V3Hf on amorphous ZrO2 / DFT (r2SCAN) (remark: a learned potential made the glass) / vacuum WF of the gate electrode with the dielectric removed: 3.78 eV / unrelaxed work of adhesion: 4.23 J/m^2
C16 NiZr₂ / DFT (r2SCAN) / average Zr Bader charge: 0.74 e / average Ni Bader charge: -1.48 e